Calculated properties

| Compound | Space group | Case | experiment | Method | Theoretical bandgap [eV] |
|---|---|---|---|---|---|
| wurtzite cadmium sulfide | P6_3mc | +0.5% equibiaxial strain in (0001) | unstrained CdS (hexagonal, P63mc): band gap = 2.42 eV | PBE+D3(BJ) | 1.4 |